DFT results

Rb2NaKH4 in Cmmm / WC (remark: doubtful) / reciprocal of the direction-averaged inverse hole effective mass: 1.994 m0
monoclinic Ca₄GeSnTe₆ in #12 / revTPSS / reciprocal of the direction-averaged inverse hole effective mass: 0.328 m0
triclinic Ag₂Ga₂Mg₂S₃Se₃ in #1 / optPBE-vdW / reciprocal of the direction-averaged inverse hole effective mass: 1.024 m0 / energy relative to the composition-weighted average of MgAgGaSe₃ and MgAgGaS₃ in their Cm forms: 5.045 meV per atom
rhombohedral K₂O in #166 / r2SCAN+D3(BJ) (remark: doubtful) / reciprocal of the direction-averaged inverse hole effective mass: 4.970 m0
orthorhombic O₄Pb₃ in #55, at 9 GPa / DFT (PBEsol) / reciprocal of the direction-averaged inverse hole effective mass: 0.250 m0
rhombohedral Cl₆InNa₂Sc in #146, +1.5% uniaxial strain along [1-100] / r2SCAN meta-GGA (remark: doubtful) / reciprocal of the direction-averaged inverse hole effective mass: 8.902 m0
Sr4CdHgAs4 in Cm / r2SCAN+D4+SOC / reciprocal of the direction-averaged inverse hole effective mass: 0.232 m0
TaReTe4 in Pmma / r2SCAN+rVV10 / reciprocal of the direction-averaged inverse hole effective mass: 1.128 m0 / ω_max(Γ) of the simulation cell: 238.4 1/cm / median optical excitation energy: 3.225 eV / total-energy difference E − E(ordered Pmmn): 3.039 meV per atom
pyrochlore-type In₂O₇Si₂, at 5 GPa / r2SCAN meta-GGA / reciprocal of the direction-averaged inverse hole effective mass: 1.604 m0
orthorhombic CsCuS in #63 / DFT (PBEsol) (remark: doubtful) / reciprocal of the direction-averaged inverse hole effective mass: 0.515 m0
trigonal O₆PoPtSr in #149 / DFT (PBEsol) (remark: doubtful) / reciprocal of the direction-averaged inverse hole effective mass: 1.542 m0
Cd2SeTe in I-42d / mBJ / reciprocal of the direction-averaged inverse hole effective mass: 0.395 m0
Sc3InY2N6 in P3m1 / DFT (PBEsol) / reciprocal of the direction-averaged inverse hole effective mass: 0.558 m0 / isotropic shear modulus μ (Hill approximation): 123.7 GPa / Young's modulus E in the Hill approximation: 304.9 GPa / elastic stiffness constant C11: 369.2 GPa / elastic stiffness constant C12: 107.1 GPa
CsScCdCl6 in P312 / r2SCAN+SOC (remark: doubtful) / reciprocal of the direction-averaged inverse hole effective mass: 6.443 m0
tetragonal AgCuO₄S in #82 / PBEsol+U+D3 / reciprocal of the direction-averaged inverse hole effective mass: 1.545 m0
CaBi2ZrO6 in R3 / r2SCAN+D3(BJ) (remark: doubtful) / reciprocal of the direction-averaged inverse hole effective mass: 2.903 m0
tetragonal AgLuS₂ in #109, at 1.5 GPa / r2SCAN meta-GGA / reciprocal of the direction-averaged inverse hole effective mass: 0.532 m0
Al5Bi2As2Sb in R3m / r2SCAN meta-GGA / reciprocal of the direction-averaged inverse hole effective mass: 0.134 m0
Pb2Sn2TeSSe2 in Pm / HISS / reciprocal of the direction-averaged inverse hole effective mass: 0.134 m0
BiBr2I in C2/m / vdW-DF (remark: doubtful) / reciprocal of the direction-averaged inverse hole effective mass: 1.981 m0
rhombohedral AuLi₃S₂ in #155 / DFT (PBEsol) (remark: doubtful) / reciprocal of the direction-averaged inverse hole effective mass: 2.731 m0
KSeO2Br in P21/m / DFT-LDA (remark: doubtful) / reciprocal of the direction-averaged inverse hole effective mass: 0.578 m0
monoclinic Bi₂Sb₂Se₃Te₃ in #10 / HLE16 / reciprocal of the direction-averaged inverse hole effective mass: 0.173 m0
tetragonal Ag₂AlGaSe₄ in #82, +1.6% biaxial strain in the (001) plane / r2SCAN meta-GGA / reciprocal of the direction-averaged inverse hole effective mass: 0.393 m0 / elastic strain energy: 1.920 meV per atom / mean in-plane normal stress in the tension-positive convention: 0.785 GPa